Calculated properties

* CuAuAgSn in F4̄3m, cubic: r2SCAN cell volume 281.4 Å³, number of atoms in the cell 16
* Li₂GeF₆ in P4₂/mnm, tetragonal: r2SCAN unit cell volume (Z = 2) 182.0 Å³
* Na2CaCoO4 in I-4: r2SCAN+U unit-cell volume (Z = 2) 203.0 Å³
* ordered Hf₀.₂₅Zr₀.₇₅Fe in P4/mmm, tetragonal: r2SCAN unit-cell volume 127.6 Å³, number of atoms in the cell 8, volume per atom 15.95 Å³
* MgYPdSi₂ in F222, orthorhombic: WC cell volume (20 atoms) 353.7 Å³, volume per atom 17.68 Å³
* ordered In₀.₅Ga₀.₅Te in R3m, rhombohedral: PBE+D3(BJ) volume of the unit cell (hexagonal axes) 387.4 Å³, number of atoms in the cell 12
* Ti₃Te₂ in I4/mmm, tetragonal: vdW-DF3-opt2 conventional cell volume 214.7 Å³, number of formula units Z 2
* Li₇LaP₂ in R3̄m, rhombohedral: r2SCAN volume of the unit cell (hexagonal axes, 30 atoms) 535.2 Å³
* NiSiTe in Pca2₁, orthorhombic: r2SCAN unit-cell volume (12 atoms) 212.0 Å³
* AgMo₆Te₆ in C2/m, monoclinic: r2SCAN+rVV10 cell volume 652.1 Å³, number of atoms in the cell 26
* Mg3BN3 in P4/mmm: r2SCANh unit cell volume 73.94 Å³, number of atoms in the cell 7
* MnPtNi2 in C2/m: LAK volume of the unit cell (Z = 2) 108.0 Å³